DFT results

Cs2Cu2Cd2Se3S (space group No. 8) by r2SCAN meta-GGA => unit cell volume 587.7 Å³, number of formula units Z 2
UTaO5F (space group No. 11) by r2SCAN+rVV10 => unit cell volume (Z = 2) 241.0 Å³, volume per atom 15.06 Å³